Calculated properties

C$_{16}$H$_{22}$O$_{8}$ (space group P$\bar{1}$); rVV10 (remark: without LO-TO splitting); maximum zone-center phonon frequency (no LO-TO splitting) 3084 cm^-1
Zn$_{2}$OF$_{2}$ (space group Ibam); r²SCAN (remark: has imaginary modes; without LO-TO splitting); maximum zone-center phonon frequency (no LO-TO splitting) 685 cm^-1
ordered Hg$_{0.5}$Zn$_{0.5}$S (space group Pmn2$_{1}$); r²SCAN (remark: without LO-TO splitting); maximum zone-center phonon frequency (no LO-TO splitting) 319 cm^-1
ZrCu2Ge (space group Fm-3m); PET-OMAD-S (machine-learned potential) (remark: without LO-TO splitting); maximum zone-center phonon frequency (no LO-TO splitting) 192 cm^-1
ZnAlBSe4 (space group I-4); PBEsol (remark: without LO-TO splitting); maximum zone-center phonon frequency (no LO-TO splitting) 584 cm^-1
Ag5Li4 (space group I4/mmm); PET-OMat-S (machine-learned potential) (remark: without LO-TO splitting); maximum zone-center phonon frequency (no LO-TO splitting) 338 cm^-1
ThNa$_{2}$Sb$_{2}$ (space group P$\bar{3}$m1); LDA (remark: without LO-TO splitting); maximum zone-center phonon frequency (no LO-TO splitting) 182 cm^-1
TaCsOBrCl$_{3}$ (space group P1); SevenNet-l3i5+D3(BJ) (machine-learned potential) (remark: without LO-TO splitting); maximum zone-center phonon frequency (no LO-TO splitting) 546 cm^-1
V$_{2}$LaSi$_{2}$C (space group P4/mmm); MACE-MPA-0 (machine-learned potential) (remark: without LO-TO splitting); maximum zone-center phonon frequency (no LO-TO splitting) 520 cm^-1
CaMgRa$_{2}$Se$_{4}$ (space group P2/m), constrained to the Ba$_{2}$MgCaSe$_{4}$ lattice; PBEsol (remark: without LO-TO splitting); maximum zone-center phonon frequency (no LO-TO splitting) 224 cm^-1
CrCu$_{2}$SiSe$_{4}$ (space group I$\bar{4}$2m); PET-OMat-S (machine-learned potential) (remark: without LO-TO splitting); maximum zone-center phonon frequency (no LO-TO splitting) 379 cm^-1
V$_{5}$La$_{4}$Si$_{4}$O$_{22}$ (space group P$\bar{1}$); r2SCAN+U (remark: without LO-TO splitting); maximum zone-center phonon frequency (no LO-TO splitting) 1141 cm^-1